1. TaNb2B2 [P4/mbm]: r2SCAN degree of current spin polarization (negative when minority-spin dominated) 0.00 %, minimum directional plasma frequency 4.12 eV, intraband plasma frequency maximised over crystal directions 5.47 eV, ρλ product 15.2 10⁻¹⁶ Ω m², (ρλ)_min (best transport axis) 11.2 10⁻¹⁶ Ω m², resistivity times electron mean free path along the axis where the product is largest 18.4 10⁻¹⁶ Ω m²
2. Na2N2F [R-3m]: r2SCAN+rVV10 degree of current spin polarization (negative when minority-spin dominated) -5 %, Fermi velocity (RMS average) 2.80 10⁵ m/s, minimum directional plasma frequency 0.53 eV, ρλ product 27.2 10⁻¹⁶ Ω m², (ρλ)_min (best transport axis) 18.5 10⁻¹⁶ Ω m², resistivity times electron mean free path along the axis where the product is largest 404.2 10⁻¹⁶ Ω m²
3. orthorhombic ZrGeSi [#63]: r2SCAN degree of current spin polarization (negative when minority-spin dominated) 0.00 %, minimum directional plasma frequency 2.06 eV, intraband plasma frequency maximised over crystal directions 3.91 eV, ρλ product 29.7 10⁻¹⁶ Ω m², (ρλ)_min (best transport axis) 22.6 10⁻¹⁶ Ω m², resistivity times electron mean free path along the axis where the product is largest 60.5 10⁻¹⁶ Ω m²
4. Cu4HgSn [F-43m]: r2SCAN degree of current spin polarization (negative when minority-spin dominated) 0.00 %, minimum directional plasma frequency 6.47 eV, intraband plasma frequency maximised over crystal directions 6.47 eV, ρλ product 12.4 10⁻¹⁶ Ω m², (ρλ)_min (best transport axis) 12.4 10⁻¹⁶ Ω m², resistivity times electron mean free path along the axis where the product is largest 12.4 10⁻¹⁶ Ω m²
5. Hf2V3Si [P63/mmc]: r2SCAN degree of current spin polarization (negative when minority-spin dominated) -4 %, minimum directional plasma frequency 1.57 eV, intraband plasma frequency maximised over crystal directions 1.69 eV, ρλ product 35.3 10⁻¹⁶ Ω m², (ρλ)_min (best transport axis) 33.1 10⁻¹⁶ Ω m², resistivity times electron mean free path along the axis where the product is largest 36.5 10⁻¹⁶ Ω m²